[HSE06] La2CuPdO6 (P21/c, no. 14): optical dielectric constant = 7.16, refraction index = 2.68, linear birefringence = 0.177, electronic zero-frequency reflectivity R(0) = 0.208, electronic polarizability volume = 19.8 Å³ per formula unit
[r²SCAN] SrCaMo2O8 (I-4m2, no. 119): optical dielectric constant = 3.11, ionic dielectric constant = 4.90, refraction index = 1.76, linear birefringence = 0.090, electronic zero-frequency reflectivity R(0) = 0.076, electronic polarizability volume = 18.8 Å³ per formula unit
[HSE06] Ag2WSe4 (I-42m, no. 121): optical dielectric constant = 6.42, refraction index = 2.53, linear birefringence = 0.139, electronic zero-frequency reflectivity R(0) = 0.188, electronic polarizability volume = 28.6 Å³ per formula unit
[HSE06] palmierite-type strontium orthovanadate: optical dielectric constant = 3.41, lowest optical phonon frequency ω_opt(Γ) = -74 cm⁻¹, highest zone-centre vibrational frequency including the LO shift = 1000 cm⁻¹
[HSE06] BaTi2O5 (barium dititanate) (Pnma, no. 62): optical dielectric constant = 4.04, refraction index = 2.01, linear birefringence = 0.007, electronic zero-frequency reflectivity R(0) = 0.113, electronic polarizability volume = 13.2 Å³ per formula unit
[r²SCAN] itsiite (Ba2CaSi4B2O14): optical dielectric constant = 2.67, ionic dielectric constant = 4.56, refraction index = 1.63, linear birefringence = 0.007, electronic zero-frequency reflectivity R(0) = 0.058, electronic polarizability volume = 26.4 Å³ per formula unit
[HSE06] rhombohedral gadolinium chromium borate: optical dielectric constant = 3.72, refraction index = 1.93, linear birefringence = 0.089, electronic zero-frequency reflectivity R(0) = 0.101, electronic polarizability volume = 22.2 Å³ per formula unit
[r2SCAN and r2SCAN+rVV10] BaLaAgTe2Se (Cmcm): optical dielectric constant = 7.37, ionic dielectric constant = 6.91, refraction index = 2.71, linear birefringence = 0.082, electronic zero-frequency reflectivity R(0) = 0.213, electronic polarizability volume = 31.0 Å³ per formula unit
[r2SCAN+rVV10 and PBEsol+U] CrSbS4 (C2/m, no. 12): optical dielectric constant = 9.67, ionic dielectric constant = 4.77, refraction index = 3.11, linear birefringence = 0.803, electronic zero-frequency reflectivity R(0) = 0.264, electronic polarizability volume = 22.4 Å³ per formula unit